## Si<sub>3</sub>PH<sub>9</sub> (P2<sub>1</sub>/c)
r2SCAN+rVV10 results
bulk modulus: 7 GPa

## rock-salt RbF (Fm-3m)
r2SCAN, Reuss's bound at 300 K results
bulk modulus: 26 GPa
observed: bulk modulus = 26.2 GPa (NaCl structure, 298 K, adiabatic)

## Heusler Fe<sub>2</sub>CrAl
r²SCAN results
bulk modulus: 132 GPa

## Nb5Pd2 (I4/mmm)
r2SCAN+rVV10 results
bulk modulus: 192 GPa

## Sc6O (P-31m)
r2SCAN+rVV10 results
bulk modulus: 74 GPa

## TeSeO4 (Ima2)
r²SCAN results
bulk modulus: 35 GPa

## rutile FeF<sub>2</sub> (P4<sub>2</sub>/mnm)
r2SCAN0 results
bulk modulus: 115 GPa
observed: bulk modulus = 100 GPa

## HfZr<sub>2</sub>Al (P4/mmm)
r²SCAN results
bulk modulus: 106 GPa

## HfCoNiSn (F-43m)
r²SCAN results
bulk modulus: 160 GPa

## Ni<sub>2</sub>AuAg<sub>3</sub> (P4/mmm)
HSE results
remark: doubtful
bulk modulus: 89 GPa

## P2-NaCoO<sub>2</sub>
AM05 results
bulk modulus: 151 GPa

## Cd<sub>4</sub>Be<sub>3</sub>Si<sub>3</sub>O<sub>12</sub>Te (P-43n)
r²SCAN results
bulk modulus: 121 GPa

## Ta<sub>3</sub>Mo<sub>3</sub>Sb<sub>2</sub> (R32)
GGA-PBEsol results
bulk modulus: 223 GPa

## HfZrMoIr (P4mm)
MACE-MPA-0 (machine-learned potential) results
bulk modulus: 179 GPa

## TiMo<sub>2</sub>Ge<sub>6</sub> (C222)
r²SCAN results
bulk modulus: 158 GPa

## ThIr2Ge2 (P4/nmm)
r²SCAN results
bulk modulus: 189 GPa

## ZnInAsTe (Pmn2<sub>1</sub>)
r2SCAN+rVV10 results
bulk modulus: 55 GPa

## full-Heusler Ru<sub>2</sub>VGa
GGA-PBEsol results
bulk modulus: 264 GPa

## MnInTiSe3 (P21/m)
r²SCAN results
bulk modulus: 30 GPa

## Yb<sub>5</sub>Au<sub>3</sub> (I4/mcm)
r²SCAN results
bulk modulus: 51 GPa

## C14 Laves phase ScTc<sub>2</sub>
r²SCAN results
bulk modulus: 201 GPa

## SiP (C2/m)
r2SCAN+rVV10 results
bulk modulus: 35 GPa

## Na<sub>2</sub>ZnSnSe<sub>3</sub>S (Cm)
PET-OMat-S (machine-learned potential) results
bulk modulus: 32 GPa

## Ca<sub>2</sub>RhZn<sub>6</sub> (P-3m1)
r²SCAN results
bulk modulus: 71 GPa

## Sr<sub>2</sub>Pd<sub>3</sub>CuGe<sub>4</sub> (P-4m2)
r²SCAN results
bulk modulus: 83 GPa

## Sc<sub>2</sub>PBi (R3m)
PET-OMAD-S (machine-learned potential) results
bulk modulus: 78 GPa

## BiSb3P4Te4 (P1)
r2SCAN+D3(BJ) results
bulk modulus: 17 GPa

## YbAgGe (P-62m)
vdW-DF2 results
bulk modulus: 45 GPa

## TiNbC2 (R-3m)
r²SCAN results
bulk modulus: 287 GPa

## Ca<sub>2</sub>MgIn (Cmcm)
r²SCAN results
bulk modulus: 33 GPa

## Ta<sub>4</sub>AlC<sub>2</sub>S (P-6m2)
r²SCAN results
bulk modulus: 207 GPa

## galenobismutite (PbBi<sub>2</sub>S<sub>4</sub>)
r²SCAN results
bulk modulus: 34 GPa
observed: bulk modulus = 43.9 GPa (galenobismutite, single crystal, single-crystal X-ray diffraction)